* Sn2S3Te in P3m1, neutral sulfur vacancy (site 5 of 6), calculated in a cell of 48 atoms: r2SCAN N(E) within ~0.4 eV of E_F 0.202 states/eV per atom
* Ba5TaN4F2 in Amm2: HISS N(E) within ~0.4 eV of E_F 0.167 states/eV per atom
* Ti3Cu3O in Fd-3m, fluorine substituting for oxygen, site fraction 1/4: PBEsol (remark: doubtful: the average over energy may be far from the value at the Fermi level itself, and can even change the other way) N(E) within ~0.4 eV of E_F 0.934 states/eV per atom
* Sc6Zn2HgAl3 in Cmmm: r2SCAN N(E) within ~0.4 eV of E_F 0.589 states/eV per atom, highest Γ-point phonon frequency of the simulation cell 307.0 cm⁻¹, energy relative to the composition-weighted average of Sc2ZnAl and Sc2HgAl in their P4/mmm forms 6.208 meV/atom
* Sc3SnS2 in C2/m: LDA N(E) within ~0.4 eV of E_F 0.614 states/eV per atom
* Zr5Si2As in Fmmm: PBEsol N(E) within ~0.4 eV of E_F 0.797 states/eV per atom
* Fe3Co4Pt3Ni2 in Pm, Cu substituting for Ni (13-fold site), 1 in 6: optPBE-vdW N(E) within ~0.4 eV of E_F 1.021 states/eV per atom, spin polarization around the Fermi energy -55.68 %, total magnetization of the cell 52.47 Bohr magnetons, highest spin magnetic moment among all atomic sites 2.779 Bohr magnetons
* CaAu2In in P63/mmc, zinc substituting for indium, site fraction 1/8: PBEsol N(E) within ~0.4 eV of E_F 0.392 states/eV per atom
* Pd2Ge in P31m, As substituting for Pd (11-fold site), 1 in 18: HSE12 N(E) within ~0.4 eV of E_F 0.166 states/eV per atom
* Y5C in R-3m: r²SCAN-L N(E) within ~0.4 eV of E_F 1.244 states/eV per atom
* V4NiZn in P4/mmm: r²SCAN+rVV10 N(E) within ~0.4 eV of E_F 0.857 states/eV per atom
* W3ZrS7Te in P3m1, at 4 gigapascals: r²SCAN+D3(BJ) (remark: doubtful: the average over energy may be far from the value at the Fermi level itself, and can even change the other way) N(E) within ~0.4 eV of E_F 0.150 states/eV per atom
* NbTe2 in Cm: r²SCAN+D3(BJ) N(E) within ~0.4 eV of E_F 0.746 states/eV per atom
* Hf2MnIr in Fm-3m: r²SCAN+rVV10 (remark: doubtful) N(E) within ~0.4 eV of E_F 0.208 states/eV per atom
* Pt2NiPdSi2 in P-4m2: mBEEF N(E) within ~0.4 eV of E_F 0.186 states/eV per atom
* TiIrRhIn in I-4m2, Nb substituting for Ti, 1 in 8: r2SCAN N(E) within ~0.4 eV of E_F 0.350 states/eV per atom